formula	space group	system	theory	remark	result
Chevrel-phase PuMo6Se8	-	-	r²SCAN	-	ρ 7.71 g/cc
Ni3Cu	P4/mmm	(110) slab, d_slab = 3.5 Å	r²SCAN	-	WF 4.92 eV
Zr4CuC2N	R-3m	neutral V_Zr defect (3-fold site), supercell size: 32 atoms	BEEF-vdW	-	DOS near EF (about ±0.4 eV) 0.501 states/eV per atom
Sr2Zr3O8	C2/m	Sr_Zr defect, 4h site at (0, 0.26, 0.5)	r²SCAN with HSE06 band edges	-	unpaired electron count at charge +3 1; unpaired electron count at charge +2 0.00; unpaired electron count at charge -1 1; unpaired electron count at charge -2 0.00
MgZn2Sb2	P-3m1	-	r²SCAN	-	bare intraband plasma frequency ħω_p 1.87 eV; unscreened plasma energy (minimum over polarisation directions) 1.78 eV; lowest plasmon energy 13.91 eV; opaque-surface solar absorptance α_sol 55 %; daylight transmission at 10 nm thickness 20 %; spectral extent of optical hyperbolicity 0.00 eV
GaAl(BO3)2	R-3	-	HSE06	-	ε∞ 3.19; refr. index 1.79; double refraction 0.083; sub-bandgap reflectance 0.079; clamped-ion polarisability 8.29 Å³ per formula unit
NaB4C2N3	C2/c	neutral V_N defect, nitrogen chemical potential at its upper limit	r²SCAN	-	defect formation enthalpy ΔHf 7.03 eV
Y5CoTe4	I4/m	-	r²SCAN+rVV10	-	average volume of yttrium atoms by Bader partitioning 17.4 Å³; average volume of cobalt atoms by Bader partitioning 32.9 Å³; average volume of tellurium atoms by Bader partitioning 40.9 Å³
VTe4O12	P1	-	r²SCAN	-	O 2p orbital occupancy per atom 4.9; centre of gravity of the occupied O 2p states with respect to the top of the valence band -3.89 eV
CaPtGe2	Immm	-	r²SCAN	metallic, and in good metals electrons carry most of the heat	B/G 2.18; P-wave velocity VP 4.47 km/s; transverse acoustic velocity 2.38 km/s; average elastic wave velocity vm 2.66 km/s; θ_Debye 294 K; minimum lattice thermal conductivity 0.71 W m-1 K-1
GaAlB2P4	Amm2	(001) biaxial strain, ε∥ = -3%, ε⊥ = 0	PBEsol	-	lowest Γ-point phonon frequency excluding acoustic modes (imaginary reported as negative) 89.77 cm⁻¹
Zr2Ti2CoIrSi4	C222	-	BLYP	-	net magnetization 0.12 μ_B/atom